We ran HSE on C2N3Nb4W (space group P-6m2) and found that its volume of the unit cell (10 atoms) is 107.0 Å³.
When Al6Mn2Mo3 (space group P-1) is calculated with GGA-PBE, the volume of the unit cell (11 atoms) is 163.6 Å³ and the volume per atom is 14.87 Å³.
When beta-TaNO (space group P21/c) is calculated with LDA, the volume of the unit cell (12 atoms) is 125.1 Å³.
When β-HgS (space group F-43m) is calculated with LAK, the volume of the unit cell is 221.3 Å³ and the number of formula units Z is 4.
When BaCa4F12Sr (space group C2/m) is calculated with GGA-PBE, the volume of the unit cell (Z = 2) is 558.1 Å³.
We ran GGA-PBEsol on CsGeI2Br (space group Pmmm) and found that its volume of the unit cell is 188.1 Å³ and its number of formula units Z is 1.
When BaNi3Se4 (space group Cm) is calculated with r²SCAN, the volume of the unit cell is 400.6 Å³, the number of formula units Z is 2 and the volume per atom is 25.04 Å³.
When NiPtS2 (space group P42/m) is calculated with r²SCAN, the volume of the unit cell (16 atoms) is 254.6 Å³.